Simulation summary

## CeNa2PbSe4 in P2/m, #10
r2SCAN+rVV10 shifted to the HSE06 gap results
refractive index at 589 nm in a direction 31° from the a axis: 2.82
n(589 nm) at 12° from c: 3.07
refractive index for 589 nm light polarised parallel to the b-axis: 3.26

## AuBiOTe in P4/nmm, #129
r2SCAN shifted to the HSE06 gap+SOC results
refractive index for 589 nm light polarised normal to the c axis: 3.82
refractive index along the c axis at 589 nm: 4.51